Calculated properties

LAK run on Pt₃S₂Se₂Te₂ in No. 156, uniaxial [11-20] strain of -1.5% finished: N(E) within ~0.2 eV of EF = 0.151 states/eV per atom
WC run on Hf₃Zn₂ in No. 123 finished: N(E) within ~0.2 eV of EF = 0.606 states/eV per atom
v2-sregTM run on Zr2N in P-3m1 finished: N(E) within ~0.2 eV of EF = 0.987 states/eV per atom, mean magnitude of the group velocity on the Fermi surface = 2.546 10⁵ m/s
r2SCAN meta-GGA run on In₃Al₂Sb₃As₂ in No. 160, pressurized to 1.5 GPa finished: N(E) within ~0.2 eV of EF = 0.026 states/eV per atom
HSE06 hybrid DFT run on Fe5Ge in P-3m1, (11-20) surface, 8.0 Å film finished: N(E) within ~0.2 eV of EF = 0.283 states/eV per atom, degree of spin polarisation around EF = -27.00 %, largest on-site spin moment = 3.069 μ_B
r2SCAN meta-GGA run on LaRu₂Si₂N in No. 139, (100) surface, 4.1 Å thick (remark: doubtful) finished: N(E) within ~0.2 eV of EF = 0.390 states/eV per atom
rVV10 run on Ta₂MoSe₄Te₂ in No. 156, +4.5% biaxial strain in (0001), no Poisson relaxation finished: N(E) within ~0.2 eV of EF = 0.781 states/eV per atom, E(ε) − E(0) = 48.68 meV/atom, average in-plane stress (tensile positive) = 6.318 GPa
DFT-LDA run on MgZrSb2 in P-3m1, (10-10) surface, 14.1 Å film finished: N(E) within ~0.2 eV of EF = 0.353 states/eV per atom
r2SCAN meta-GGA run on In₃GaSb₄ in No. 166 finished: N(E) within ~0.2 eV of EF = 0.591 states/eV per atom
HSE03+SOC run on ZrSi2-type hafnium digermanide, uniaxial [001] strain of -1% finished: N(E) within ~0.2 eV of EF = 0.260 states/eV per atom
r2SCAN+SOC run on Y₂PbSi in No. 38, using the Y₂SiGe cell parameters finished: N(E) within ~0.2 eV of EF = 0.415 states/eV per atom, mean magnitude of the group velocity on the Fermi surface = 5.256 10⁵ m/s
PBEsol+SOC run on Fe₇Pd₂ in No. 164 finished: N(E) within ~0.2 eV of EF = 0.959 states/eV per atom, largest on-site spin moment = 2.775 μ_B, maximum on-site orbital magnetic moment (absolute value) = 0.055 μ_B